{"formula": "BiBa2O", "sg": "I4/mcm", "xc": "PBE", "average volume per atom [Å³ per atom]": 34}
{"formula": "W3ZnN6", "sg": "P6_3/mmc", "xc": "r2SCAN", "mass per unit volume [g/cm^3]": 12.08, "decomposition energy ΔEd (compound minus competing phases) [meV atom⁻¹]": 103, "cohesive energy Ec [eV/atom]": 5.80}
{"formula": "AgCs3O", "sg": "P6_3/mmc", "case": "ε_biax = -3% in the (10-10) plane", "xc": "PBEsol", "average volume per atom [Å³ per atom]": 37}
{"formula": "MgCd2Se3", "sg": "P3m1", "xc": "PBEsol", "orientationally averaged effective hole mass (harmonic average) [m₀]": 0.243}
{"formula": "TiHfC2", "sg": "I41/amd", "xc": "PET-OMAD-S (machine-learned potential)", "remark": "without LO-TO splitting", "highest optical phonon frequency at Γ [cm⁻¹]": 633}
{"formula": "GaNH2", "sg": "P-3m1", "xc": "r2SCAN+D4", "mass per unit volume [g/cm^3]": 3.38, "decomposition energy ΔEd (compound minus competing phases) [meV atom⁻¹]": 47}
{"formula": "Pb4SeBr6", "sg": "Imm2", "xc": "r2SCAN+rVV10", "E_form [eV/atom]": -1.0}
{"formula": "ordered W0.5Mo0.5", "sg": "P2_1/m", "case": "same cell size and shape as TiMo", "xc": "RPBE", "density of states N(E) averaged over approximately EF ± 0.2 eV [states/eV per atom]": 0.531, "avg. Fermi velocity vF [10⁵ m/s]": 7.208}
{"formula": "HgZn2Se2Te", "sg": "P3m1", "xc": "Stillinger-Weber (force field)", "lowest Γ-point phonon frequency excluding acoustic modes (imaginary reported as negative) [cm⁻¹]": 40.75}
{"formula": "NaCuS", "sg": "Pnma", "xc": "HSE06", "calculated Eg (direct) [eV]": 1.61, "mass per unit volume [g/cm^3]": 4.04}
{"formula": "GaZn2CuTe4", "sg": "Pmn2_1", "xc": "r2SCAN+rVV10", "E_form [eV/atom]": -0.4}
{"formula": "GaIrGe", "sg": "F-43m", "xc": "r2SCAN", "mass per unit volume [g/cm^3]": 10.83, "cohesive energy Ec [eV/atom]": 4.91, "density of states at the Fermi energy [per eV per atom]": 0.55}
{"formula": "AuZn2", "sg": "Fm-3m", "xc": "PBEsol", "mass per unit volume [g/cm^3]": 10.12, "mean nearest-neighbour distance [angstrom]": 2.595, "lattice parameter along the a axis [angstrom]": 5.992, "average Zn-site bond length (4 nearest neighbors) [angstrom]": 2.595}
{"formula": "AlSc2N3", "sg": "I4/mmm", "case": "neutral Al-on-Sc antisite defect, 30-site supercell, all Δμ = 0 relative to the elemental phases", "xc": "SevenNet-0 (machine-learned potential)", "ΔEf [eV]": 1.6}
{"formula": "GaInNa2Te4", "sg": "I-4", "xc": "r2SCAN", "E_form [eV/atom]": -0.7}
{"formula": "SrMg2Cd2", "sg": "I4/mmm", "case": "wavelength: 300, thickness: 10", "xc": "PBEsol, from the optical spectrum", "intraband plasma energy ħω_p [eV]": 6.28}
{"formula": "Mg2PI", "sg": "R-3m", "xc": "PET-OMat-S+D3(BJ) (machine-learned potential)", "average volume per atom [Å³ per atom]": 23}
{"formula": "Bi2TlKS4", "sg": "P2/m", "xc": "r2SCAN", "average electron effective mass [m₀]": 0.25}
{"formula": "cubic barium zirconate", "sg": "Pm-3m", "case": "+0.75% uniaxial strain parallel to [001]", "xc": "PBEsol", "average electron effective mass [m₀]": 0.48}
{"formula": "Mn2CaO4", "sg": "I4_1/a", "xc": "r2SCAN+U+rVV10", "maximum magnetic moment on an individual atom [μ_B]": 3.20, "magnetization [T]": 0.00, "ferromagnetic stabilization energy relative to the lowest competing magnetic order [meV per magnetic atom]": -36, "lab value": "Mn2CaO4 (orthorhombic, Pbcm): ordered moment 3.6 μB (for Mn, 4.2 K)"}
{"formula": "Nb2Fe3Ni3O12", "sg": "P1", "xc": "r2SCAN", "maximum magnetic moment on an individual atom [μ_B]": 3.74, "magnetization [T]": 0.45, "ferromagnetic stabilization energy relative to the lowest competing magnetic order [meV per magnetic atom]": -56}
{"formula": "HfPbF6", "sg": "Cmme", "xc": "r2SCAN, harmonic", "r2SCAN-calculated lowest optical vibrational frequency at Γ (minus sign for imaginary modes) [cm⁻¹]": -29, "r2SCAN wavenumber of the highest optical mode at Γ excluding the non-analytical term [cm⁻¹]": 568, "minimum r2SCAN phonon frequency at cell-doubling zone-boundary points (negative if imaginary) [cm⁻¹]": 37, "frequency of the leading phonon instability in r²SCAN (negative, 0 if no mode is unstable) [cm⁻¹]": -29, "upper limit of the r2SCAN phonon spectrum [cm⁻¹]": 575}
{"formula": "Mg(OH)2", "sg": "Pmn21", "xc": "PBE", "E_form [eV/atom]": -1.7, "lab value": "Mg(OH)2 (brucite, P-3m1): formation enthalpy -924.5 kJ/mol (298 K, calorimetry)"}
{"formula": "OsLuGe", "sg": "P-62m", "xc": "r2SCAN", "E_form [eV/atom]": -0.6}